Calculated properties

PBE+D3(BJ) gives Sr4Te3S (Pm-3m) (remark: doubtful: it includes the strain energy of another functional's geometry) a ΔH_mix relative to SrS (Fm-3m) and SrTe (Fm-3m) of 61.61 meV/atom.